Q: What does r²SCAN+rVV10 give for tetragonal Rb4SiTe4 [P4_2/nmc]?
A: The highest phonon frequency is 353 cm-1, the highest longitudinal phonon frequency at gamma is 352 cm-1, the mean phonon frequency is 101 cm-1, the Debye temperature of the mean phonon frequency is 194 K, the widest phonon gap is 177 cm-1 and the zero point energy is 18.8 meV/atom.

Task: estimate the r²SCAN+rVV10 result for the Na(110)/TiB2(10-12) interface, coincidence cell 2.
Answer: work of separation 1.67 J/m², shortest distance across 2.66 Å and contact potential -2.18 eV

Task: estimate the DFT-r2SCAN result for orthorhombic Sc2Ag3Sn3 [Pmmm].
Answer: interband ε2 (3 eV) 12 and interband ε2 (5 eV) 7.8

Task: estimate the r²SCAN+rVV10 result for SrPtAs [P213].
Answer: shear modulus 26 GPa and Young's modulus 70 GPa

Q: What does DFT-r2SCAN give for hexagonal YNiSn [P-62m]?
A: The bulk modulus is 101 GPa.

Q: What does r²SCAN+rVV10 give for β-GaSe [P6_3/mmc]?
A: The nearest neighbours (Ga–Ga) is 2.43 Å and the nearest neighbours (Ga–Se) is 2.46 Å.

Q: What does DFT-r2SCAN give for the monoclinic KTlO (001) surface [C2/m] (terminated by Tl over O)?
A: The outer atoms move out from slab middle (Tl) is -0.14 Å.

Task: estimate the DFT-r2SCAN result for La5Pd2O12 [C2/m].
Answer: nearest neighbours (Pd–O) 1.98 Å and nearest neighbours (La–O) 2.40 Å

Task: estimate the DFT-r2SCAN result for monoclinic Ba2Ir2ZnSn3 [Cm].
Answer: mean Bader basin volume (Ba) 28.0 Å³, mean Bader basin volume (Ir) 26.8 Å³, mean Bader basin volume (Zn) 18.3 Å³ and mean Bader basin volume (Sn) 26.6 Å³

Q: What does DFT-r2SCAN give for hexagonal VWSe2S2 [P-6m2]?
A: The bulk modulus is 37 GPa.

Task: estimate the r²SCAN+rVV10 result for La6SbTe3S2 [C2/m].
Answer: reflectance (450 nm) 24 %, reflectance (550 nm) 22 %, reflectance (633 nm) 14 % and reflectance (650 nm) 13 %

Q: What does DFT-PBEsol give for tetragonal Zr2TiAg [P4/mmm] (with the lattice vectors of Zr2TiCu)?
A: The lowest optical phonon at the zone centre (negative if imaginary) is 118.7 cm⁻¹.